Computed values

According to BEEF-vdW, the point defect Fe_Cu in Hf4CuZn (space group P4/mmm) (site fraction 1/4) has a N(E) within ~0.4 eV of EF of 0.698 states/eV per atom, a spin polarization near EF of -1.94 %, a M_tot per cell of 0.495 Bohr magnetons and a maximum spin magnetic moment on a single atom of 1.088 Bohr magnetons.
At the HSE06 level, Ca5MgS6 (space group C2/m) shows a computed smallest valence-to-conduction band gap at the same k-point of 4.196 eV.